{"compound": "TiAg2Sb", "space_group": "P4/mmm", "method": "r²SCAN", "unit cell volume [Å³]": 74.33, "number of atoms in the cell": 4}
{"compound": "ordered Cd0.2Hg0.8S", "space_group": "I-4", "method": "r²SCAN", "unit cell volume [Å³]": 518.0, "number of atoms in the cell": 20, "volume per atom [Å³]": 25.90}
{"compound": "calcium yttrium molybdenum oxide (CaYMoO4)", "space_group": "Imma", "method": "r2SCAN+U", "unit cell volume [Å³]": 409.6, "number of formula units Z": 4}
{"compound": "Ti3MoCu2 intermetallic", "space_group": "P4/mmm", "method": "GGA-PBEsol", "unit cell volume [Å³]": 86.73, "number of formula units Z": 1}
{"compound": "WMoCGe", "space_group": "P3m1", "method": "r²SCAN", "unit cell volume (4 atoms) [Å³]": 51.78}
{"compound": "monoclinic Cr3Se4", "space_group": "C2/m", "method": "GGA-PBE", "unit cell volume (Z = 2) [Å³]": 280.1}
{"compound": "chromium oxyhydroxide", "space_group": "Pnnm", "method": "GGA-PBE", "unit cell volume (Z = 2) [Å³]": 62.24}
{"compound": "sodium magnesium antimonide (NaMgSb)", "space_group": "P4/nmm", "method": "rev-vdW-DF2", "unit cell volume [Å³]": 163.9, "number of atoms in the cell": 6, "volume per atom [Å³]": 27.31}
{"compound": "RuNiAl2", "space_group": "P4/mmm", "method": "PW91", "unit cell volume (4 atoms) [Å³]": 51.74, "volume per atom [Å³]": 12.93}
{"compound": "Ca2Pd2Te", "space_group": "R-3m", "method": "r²SCAN", "unit cell volume (hexagonal axes, 15 atoms) [Å³]": 384.4}
{"compound": "VRh2Pt", "space_group": "Ama2", "method": "HSE", "unit cell volume (16 atoms) [Å³]": 217.2}
{"compound": "WTa2Mo6 intermetallic", "space_group": "P-31m", "method": "LAK", "unit cell volume [Å³]": 151.4, "number of atoms in the cell": 9}